Simulation summary

| crystal | symmetry | system | functional | result |
|---|---|---|---|---|
| potassium nickel vanadium sulfide K2NiVS4 | Fddd, #70 | - | r²SCAN+rVV10 | Ni NQCC (absolute value) 51.9 MHz; highest pure quadrupole resonance frequency of nickel 26.2 MHz; EFG Vzz (V) -3.46 ×10²¹ V/m²; asymmetry parameter of the electric field gradient at V 0.51; V NQCC (absolute value) 4.35 MHz; highest pure quadrupole resonance frequency of vanadium 0.907 MHz |
| RbNdTe4 | P4/nbm | at 300 K | r²SCAN+rVV10 | lattice component of thermal conductivity (κl) 1.3 W m-1 K-1; lattice thermal conductivity without isotope scattering 1.3 W m-1 K-1; lattice thermal conductivity at a grain size of 100 nm 0.97 W m-1 K-1; lattice contribution to the thermal diffusivity 1.1 mm²/s; constant-volume heat capacity 1.12 MJ/(m³ K); heat-capacity-weighted mean anharmonic linewidth relative to frequency (%) 2.4 |
| SrPtZn2Ga | Imm2 | - | PET-MAD-S 1.6 (machine-learned potential) | frequency of the lowest Γ-point optical mode (negative values denote imaginary frequencies) 69.62 cm-1 |
| HfO7P2 | P-1, #2 | - | DFT-r2SCAN | E(VB) − E(VB−1) 0.00 eV |
| rubidium mercury fluoride RbHg2F5 | Cmcm, #63 | - | r²SCAN shifted to the HSE06 gap | refractive index extrapolated to infinite wavelength 1.60; ε∞ 2.56; refractive index at 589 nm 1.63; Δn(λ → ∞) 0.047; double refraction for 589 nm light 0.056; constringence 28 |
| intermetallic W3MoAl | C2/m, #12 | - | DFT-r2SCAN | EFG Vzz (Mo) -4.38 ×10²¹ V/m²; asymmetry parameter of the electric field gradient at Mo 1; Mo NQCC (absolute value) 2.33 MHz; highest pure quadrupole resonance frequency of molybdenum 0.617 MHz; EFG Vzz (Al) 0.72 ×10²¹ V/m²; asymmetry parameter of the electric field gradient at Al 0.20 |
| intermetallic Y6Ag3Al | P21/m, #11 | - | DFT-r2SCAN | density of electronic states at εF 0.72 per eV per atom |
| Ca2HfSnO6 | P21/c | electrons | HSE06+SOC | Seebeck coefficient S at T = 600 K and doping concentration 1e+18 cm⁻³ -571 μV K⁻¹; Seebeck coefficient S at T = 600 K and doping concentration 1e+19 cm⁻³ -377 μV K⁻¹; Seebeck coefficient S at T = 600 K and doping concentration 1e+20 cm⁻³ -207 μV K⁻¹; Seebeck coefficient S at T = 600 K and doping concentration 1e+21 cm⁻³ -87 μV K⁻¹ |